- Sr3SbSe4 [I4/mmm]: r2SCAN+rVV10 imaginary dielectric function ε_2 (interband only) at 3 eV 1.6, imaginary dielectric function ε_2 (interband only) at 5 eV 4.5
- SrPtAs2 [Cmcm]: r²SCAN imaginary dielectric function ε_2 (interband only) at 0.5 eV 40, imaginary dielectric function ε_2 (interband only) at 0.75 eV 45, imaginary dielectric function ε_2 (interband only) at 1 eV 25, imaginary dielectric function ε_2 (interband only) at 1.25 eV 17, imaginary dielectric function ε_2 (interband only) at 1.5 eV 13, imaginary dielectric function ε_2 (interband only) at 2 eV 10
- MgTaCo4 [F-43m]: r²SCAN imaginary dielectric function ε_2 (interband only) at 0.5 eV 97, imaginary dielectric function ε_2 (interband only) at 0.75 eV 56, imaginary dielectric function ε_2 (interband only) at 1 eV 53, imaginary dielectric function ε_2 (interband only) at 1.25 eV 54, imaginary dielectric function ε_2 (interband only) at 1.5 eV 28, imaginary dielectric function ε_2 (interband only) at 2 eV 21
- Ca7As3N2 [Cmmm]: r2SCAN+rVV10 imaginary dielectric function ε_2 (interband only) at 0.5 eV 12, imaginary dielectric function ε_2 (interband only) at 0.75 eV 3.7, imaginary dielectric function ε_2 (interband only) at 1 eV 4.3, imaginary dielectric function ε_2 (interband only) at 1.25 eV 4.0, imaginary dielectric function ε_2 (interband only) at 1.5 eV 1.5, imaginary dielectric function ε_2 (interband only) at 2 eV 0.82
- Ti6O [P-31m]: r²SCAN imaginary dielectric function ε_2 (interband only) at 0.5 eV 48, imaginary dielectric function ε_2 (interband only) at 0.75 eV 42, imaginary dielectric function ε_2 (interband only) at 1 eV 37, imaginary dielectric function ε_2 (interband only) at 1.25 eV 32, imaginary dielectric function ε_2 (interband only) at 1.5 eV 30, imaginary dielectric function ε_2 (interband only) at 2 eV 26
- PtAuZn2 [Pmm2]: r²SCAN imaginary dielectric function ε_2 (interband only) at 0.5 eV 33, imaginary dielectric function ε_2 (interband only) at 0.75 eV 35, imaginary dielectric function ε_2 (interband only) at 1 eV 38, imaginary dielectric function ε_2 (interband only) at 1.25 eV 18, imaginary dielectric function ε_2 (interband only) at 1.5 eV 9.7, imaginary dielectric function ε_2 (interband only) at 2 eV 9.1
- Th4GeAsSe2 [P2/m]: r2SCAN+rVV10 imaginary dielectric function ε_2 (interband only) at 0.5 eV 43, imaginary dielectric function ε_2 (interband only) at 0.75 eV 24, imaginary dielectric function ε_2 (interband only) at 1 eV 10, imaginary dielectric function ε_2 (interband only) at 1.25 eV 6.1, imaginary dielectric function ε_2 (interband only) at 1.5 eV 5.2, imaginary dielectric function ε_2 (interband only) at 2 eV 4.7
- BaAg2Sb2 [P4/nmm]: r2SCAN+rVV10 imaginary dielectric function ε_2 (interband only) at 3 eV 15, imaginary dielectric function ε_2 (interband only) at 5 eV 7.0